Simulation summary

Task: estimate the PBEsol result for InTaO4 (Cmmm).
Answer: average κL at 300 K 14.11 W m-1 K-1 and mean κ_lat of the monoisotopic crystal at T = 300 K 14.12 W m-1 K-1

Q: What does WC give for AuAsTe (001) (C2/m, No. 12) (11.8-Å-thick slab) (remark: doubtful)?
A: The mean density of states in a window of roughly ±0.2 eV centred on EF is 0.354 states/eV per atom.